Within DFT (PBE), cubic Sr2CuSbO6 (space group Fm-3m, cubic) is found to have a net moment of 0.00 μB/formula unit.

Within DFT (PBEsol), rhombohedral CuFe3Ni3 (space group R3m, rhombohedral) (remark: doubtful; another spin order may be lower) is found to have a net moment of 8.97 μB/formula unit.

SrCa(CO3)2 (space group Pmc21) was studied in r2SCAN+rVV10, where its net moment equals 0.00 μB/formula unit.

Within hybrid DFT (HSE06), titanite-type CaAlTaO5 is found to have a net moment of 0.00 μB/formula unit.